{"formula": "Cu3TiF8", "sg": "C222", "xc": "r2SCAN+U", "magnetic polarization J [T]": 0.070, "P(EF) [%]": -100}
{"formula": "In₂PaI₄Cl₂", "sg": "C2/m", "xc": "r2SCAN+rVV10", "magnetic polarization J [T]": 0.034}
{"formula": "barium manganese molybdenum oxide Ba₃Mn₂MoO₉", "sg": "P-3m1", "xc": "r2SCAN+U", "magnetic polarization J [T]": 0.47, "P(EF) [%]": 100}
{"formula": "CoPd₂Ag intermetallic", "sg": "R3m", "xc": "DFT (r2SCAN)", "magnetic polarization J [T]": 0.50, "P(EF) [%]": -66}
{"formula": "cobalt vanadium selenide CoVSe₄", "sg": "Pmn2₁", "xc": "r2SCAN+rVV10", "magnetic polarization J [T]": 0.036, "P(EF) [%]": 18}
{"formula": "Ac2Pu2O7", "sg": "Fd-3m", "xc": "r2SCAN+U", "magnetic polarization J [T]": 0.51}
{"formula": "Co5Pt7", "sg": "Cm", "xc": "DFT (r2SCAN)", "magnetic polarization J [T]": 0.89, "P(EF) [%]": -42}
{"formula": "BaCaAgZn intermetallic", "sg": "Amm2", "xc": "DFT (r2SCAN)", "magnetic polarization J [T]": 0.016, "P(EF) [%]": 2}
{"formula": "ScMn₂Sn₂ intermetallic", "sg": "I4/mmm", "xc": "DFT (r2SCAN)", "magnetic polarization J [T]": 0.84, "P(EF) [%]": -45}
{"formula": "chromium americium oxide CrAmO₃", "sg": "Pnma", "xc": "r2SCAN+U", "magnetic polarization J [T]": 1.22}
{"formula": "Sc7Bi", "sg": "Fm-3m", "xc": "DFT (r2SCAN)", "magnetic polarization J [T]": 0.18, "P(EF) [%]": 13}
{"formula": "Rh₅PdPt₆ intermetallic", "sg": "Immm", "xc": "DFT (r2SCAN)", "magnetic polarization J [T]": 0.41, "P(EF) [%]": 22}
{"formula": "TiTa₃Mn₄ intermetallic", "sg": "P4/mmm", "xc": "DFT (r2SCAN)", "magnetic polarization J [T]": 0.048, "P(EF) [%]": -55}
{"formula": "vanadium ruthenium silicide V₂Ru₃Si", "sg": "Cmmm", "xc": "DFT (r2SCAN)", "magnetic polarization J [T]": 0.25, "P(EF) [%]": 59}
{"formula": "VMnB2", "sg": "Amm2", "xc": "DFT (r2SCAN)", "magnetic polarization J [T]": 0.70, "P(EF) [%]": 25}
{"formula": "rubidium sodium plutonium oxide Rb₄NaPu₃O₁₂", "sg": "C2/m", "xc": "r2SCAN+U", "magnetic polarization J [T]": 0.11}
{"formula": "Fe₂Ni₉Au intermetallic", "sg": "P4/mmm", "xc": "DFT (r2SCAN)", "magnetic polarization J [T]": 1.07, "P(EF) [%]": -56}
{"formula": "Ba₆EuCl₂F₁₂", "sg": "P-6", "xc": "DFT (r2SCAN)", "magnetic polarization J [T]": 0.20}
{"formula": "Ca2YRhO6", "sg": "P21/c", "xc": "DFT (r2SCAN)", "magnetic polarization J [T]": 0.18, "P(EF) [%]": -100}
{"formula": "V₃Ru₄Zn intermetallic", "sg": "Pmmm", "xc": "DFT (r2SCAN)", "magnetic polarization J [T]": 0.050, "P(EF) [%]": 35}
{"formula": "Cu₃OF₅", "sg": "P-1", "xc": "DFT (r2SCAN)", "magnetic polarization J [T]": 0.24, "P(EF) [%]": -100}
{"formula": "cesium plutonium chloride Cs₃Pu₂Cl₈", "sg": "P-1", "xc": "r2SCAN+rVV10", "magnetic polarization J [T]": 0.28}
{"formula": "sodium lithium titanium fluoride NaLi₂TiF₈", "sg": "P2/m", "xc": "DFT (r2SCAN)", "magnetic polarization J [T]": 0.084}
{"formula": "Cs₃GdSb₂O₆", "sg": "P-3m1", "xc": "DFT (r2SCAN)", "magnetic polarization J [T]": 0.30}
{"formula": "magnesium tantalum molybdenum oxide MgTaMoO₆", "sg": "P4₂nm", "xc": "r2SCAN+U", "magnetic polarization J [T]": 0.12}
{"formula": "manganese gallium nitride (Mn₃GaN)", "sg": "Pm-3m", "xc": "DFT (r2SCAN)", "magnetic polarization J [T]": 0.64, "P(EF) [%]": -13}
{"formula": "Ba₂Sr₅Sb₃O₂", "sg": "I4/mmm", "xc": "r2SCAN+rVV10", "magnetic polarization J [T]": 0.021, "P(EF) [%]": 64}
{"formula": "V6FeRh", "sg": "Cmmm", "xc": "DFT (r2SCAN)", "magnetic polarization J [T]": 0.089, "P(EF) [%]": 13}
{"formula": "cesium europium bromide Cs₂EuBr₄", "sg": "I4/mmm", "xc": "r2SCAN+rVV10", "magnetic polarization J [T]": 0.27}
{"formula": "CuRhTeO₆", "sg": "C2/c", "xc": "r2SCAN+U", "magnetic polarization J [T]": 0.23, "P(EF) [%]": -100}
{"formula": "Fe3Pd6Cu2", "sg": "C2/m", "xc": "DFT (r2SCAN)", "magnetic polarization J [T]": 0.88, "P(EF) [%]": -52}
{"formula": "potassium barium titanium fluoride KBaTiF₆", "sg": "C2/c", "xc": "r2SCAN+U", "magnetic polarization J [T]": 0.071}